Hf2NbO5N (Pc) by HSE06 => unit cell volume 201.8 Å³, number of formula units Z 2
SnGeP2 (I-42d) by GGA-PBEsol => unit cell volume (16 atoms) 345.4 Å³
Ti3Se3S (P63/m) by r²SCAN => unit cell volume (Z = 2) 289.4 Å³, volume per atom 20.67 Å³
HfMnRh4Zn2 (P4/mmm) by r²SCAN => unit cell volume 114.6 Å³, number of atoms in the cell 8
LaRhSc (P4/nmm) by r²SCAN => unit cell volume (6 atoms) 143.5 Å³
Ca4Ag3Ge (R-3m) by SevenNet-l3i5 (machine-learned potential) => unit cell volume (hexagonal axes, Z = 3) 609.7 Å³
AgBaMg2Zn (I4mm) by r2SCAN+SOC => unit cell volume (Z = 2) 262.7 Å³
Mo2TaZr (Fm-3m) by HSE06 => unit cell volume 277.0 Å³, number of formula units Z 4, volume per atom 17.31 Å³
CN3Nb3SiZr2 (Cm) by MACE-MPA-0 (machine-learned potential) (remark: doubtful: it relaxed to a cell whose proportions differ from the given one's by over 8%) => unit cell volume (Z = 2) 255.8 Å³
CdIn10Se6SnTe12 (P1) by r2SCAN+rVV10 => unit cell volume 1015 Å³, number of atoms in the cell 30
BiLiS2 (Fd-3m) by r2SCAN+D4 => unit cell volume 1362 Å³, number of formula units Z 16
Rb2Te (P4/nmm) by GGA-PBEsol => unit cell volume (Z = 2) 274.5 Å³
AlBa3ClS4 (Pnma) by r²SCAN => unit cell volume 1004 Å³, number of formula units Z 4, volume per atom 27.88 Å³
Ge3C (R3m) by SCAN+rVV10 => unit cell volume (hexagonal axes) 204.5 Å³, number of atoms in the cell 12
HfS4Ti (P-4m2) by PET-MAD-S 1.6 (machine-learned potential) => unit cell volume 118.6 Å³, number of formula units Z 1
Ce3O8Zr (C2/c) by PBE+U => unit cell volume (Z = 4) 641.3 Å³
MgO6PtTe (P6322) by r²SCAN => unit cell volume (18 atoms) 214.6 Å³
Ba2O6SnTi (Fm-3m) by HSE06 => unit cell volume 530.6 Å³, number of formula units Z 4, volume per atom 13.26 Å³
Hf2RbS6Sb (C2/m) by r²SCAN => unit cell volume (20 atoms) 600.0 Å³
ScAuSnS4 (Imma) by GGA-PBEsol => unit cell volume 599.7 Å³, number of atoms in the cell 28
RhTa (P21/m) by BEEF-vdW => unit cell volume 64.81 Å³, number of formula units Z 2
AgGdMg2 (I4/mmm) by HSE06 => unit cell volume 179.4 Å³, number of formula units Z 2
wurtzite BeTe (P63mc) by GGA-PBEsol => unit cell volume 88.22 Å³, number of atoms in the cell 4
LaNi2PN (Cmcm) by r²SCAN => unit cell volume 274.3 Å³, number of atoms in the cell 20
GaO6TeY (P-31c) by r²SCAN => unit cell volume 220.5 Å³, number of formula units Z 2
BeNi15Si24 (P3m1) by r²SCAN => unit cell volume (Z = 1) 512.0 Å³
ordered YSc0.5In0.5N2 (P2/m) by GGA-PBEsol => unit cell volume 104.7 Å³, number of atoms in the cell 8
AlSc2Tc (P4/mmm) by GGA-PBEsol => unit cell volume 70.96 Å³, number of formula units Z 1, volume per atom 17.74 Å³
Y2InN3 (P-3m1) by MACE-MPA-0 (machine-learned potential) => unit cell volume 85.35 Å³, number of formula units Z 1
AlCuNi (P3m1) by EAM (force field) (remark: doubtful: it relaxed to a cell whose proportions differ from the given one's by over 8%) => unit cell volume 39.31 Å³, number of atoms in the cell 3
AlHg2 (P21/m) by N12 => unit cell volume 129.8 Å³, number of formula units Z 2
AgSbSe (Pnma) by HSE06 => unit cell volume (Z = 4) 356.9 Å³